BaPuF6 in #225 | r²SCAN | electron effective mass: 12.00 m_e
KCaI2Br in P1 | GGA-PBEsol | electron effective mass: 0.33 m_e
Ca(HF2)F in #64 | r²SCAN | electron effective mass: 0.59 m_e
PbCd3SeTe3 in #25, +0.5% isotropic strain within the (001) plane | GGA-PBEsol | electron effective mass: 0.25 m_e
C15H12N4 in P-1 | r²SCAN+rVV10 | electron effective mass: 4.20 m_e
MnONH in R3m | r²SCAN+rVV10 | electron effective mass: 1.90 m_e
PbHg3ZnTe5 in R3m | SOGGA11 | electron effective mass: 0.15 m_e
In2Ga4AsP3Sb2 in C2 | LMBJ | electron effective mass: 0.09 m_e
NaCaLaF6 in #143 | r²SCAN | electron effective mass: 37.00 m_e
Pb2CdSeO6 in #225 | SCAN | electron effective mass: 0.33 m_e
Hf2ON2 in #1 | r²SCAN | electron effective mass: 0.68 m_e
CaFeO2Br in #12 | r²SCAN+U | electron effective mass: 46.00 m_e
TlGeVBr6 in #149 | r²SCAN+U+rVV10 | electron effective mass: 3.10 m_e
Tl2S in #157 | r²SCAN+rVV10 | electron effective mass: 0.50 m_e
La2TaNbN4O2 in #6, same cell size and shape as Y2TaNbN4O2 | LAK | electron effective mass: 0.84 m_e
CaCrO4·H2O in Pbca | r²SCAN | electron effective mass: 13.00 m_e
Cd2SeTe in I-42d | GGA-PBEsol | electron effective mass: 0.05 m_e
Mg3CdHgSeTe4 in #8 | GGA-PBEsol | electron effective mass: 0.12 m_e
HfPt2S4Se2 in #164 | optB86b-vdW | electron effective mass: 0.60 m_e
Ag2HfTeO6 in #146 | r²SCAN | electron effective mass: 0.37 m_e
Cs2MnNp2Se6 in #12 | r²SCAN+rVV10 | electron effective mass: 31.00 m_e
Cs3NaAg2Bi2 in #6 | r²SCAN+rVV10 | electron effective mass: 0.30 m_e
Na2Li2SrP2 in #166 | LDA | electron effective mass: 0.38 m_e
Na6CuF12 in R-3 | r²SCAN | electron effective mass: 3.70 m_e